DFT results

Task: estimate the GGA-PBEsol result for Pd$_4$Nb (space group I4/m, tetragonal) ((001) in-plane biaxial strain of -1%).
Answer: lowest zone-centre optic mode frequency (negative when imaginary) 140.5 cm⁻¹

Q: What does LDA give for Li$_3$PSe$_4$ (space group I$\bar{4}$2m, tetragonal)?
A: The lowest zone-centre optic mode frequency (negative when imaginary) is 43.26 cm⁻¹, the average high-frequency dielectric constant is 5.581, the isotropically averaged refractive index n(λ → ∞) is 2.362 and the extraordinary minus ordinary refractive index is 0.102.

Task: estimate the r2SCAN+D3(BJ) result for Sn$_3$HfSSe$_7$ (space group P3m1, trigonal) ((0001) in-plane biaxial strain of -2.4%).
Answer: lowest zone-centre optic mode frequency (negative when imaginary) 14.39 cm⁻¹

Task: estimate the GAM result for Al$_2$CuAg (space group I$\bar{4}$m2, tetragonal).
Answer: lowest zone-centre optic mode frequency (negative when imaginary) 145.7 cm⁻¹

Task: estimate the SevenNet-l3i5 (machine-learned potential) result for CdLi$_2$SiSeTe$_3$ (space group Cm, monoclinic).
Answer: lowest zone-centre optic mode frequency (negative when imaginary) 44.24 cm⁻¹

Task: estimate the r2SCAN+D3(BJ) result for SO$_2$Cl$_2$ (space group Fdd2, orthorhombic) (pressurized to 4 GPa).
Answer: lowest zone-centre optic mode frequency (negative when imaginary) -60.76 cm⁻¹

Q: What does GGA-PBEsol give for InS (space group Pnnm) (+1% biaxial strain in the (100) plane)?
A: The lowest zone-centre optic mode frequency (negative when imaginary) is 41.44 cm⁻¹, the average high-frequency dielectric constant is 10.84 and the isotropically averaged refractive index n(λ → ∞) is 3.293.

Q: What does GGA-PBEsol give for Mo$_4$Ta$_2$Nb$_3$ (space group P$\bar{3}$m1, trigonal)?
A: The lowest zone-centre optic mode frequency (negative when imaginary) is 108.2 cm⁻¹.

Task: estimate the SevenNet-l3i5 (machine-learned potential) result for SnNiLuLi (space group F$\bar{4}$3m, cubic) ((001) in-plane biaxial strain of +1%).
Answer: lowest zone-centre optic mode frequency (negative when imaginary) 113.1 cm⁻¹

Q: What does GGA-PBEsol give for AgTaZr (space group P4/nmm, tetragonal)?
A: The lowest zone-centre optic mode frequency (negative when imaginary) is 78.41 cm⁻¹, the basal-plane resistivity due to electron-phonon scattering at 300 K is 24.18 micro-ohm cm, the c-axis resistivity due to electron-phonon scattering at 300 K is 35.62 micro-ohm cm, the electron-phonon interaction constant lambda is 0.573 and the average distance an electron travels between collisions at 300 K is 4.265 nm.

Task: estimate the GGA-PBEsol result for ordered ZnGe$_{0.5}$Si$_{0.5}$N$_2$ (space group Pm, monoclinic).
Answer: lowest zone-centre optic mode frequency (negative when imaginary) 112.8 cm⁻¹

Q: What does PBEsol+D3(BJ) give for AgNa$_2$Cl$_3$ (space group Immm, orthorhombic) (+2% biaxial (001) strain at constant perpendicular cell length)?
A: The lowest zone-centre optic mode frequency (negative when imaginary) is 49.44 cm⁻¹.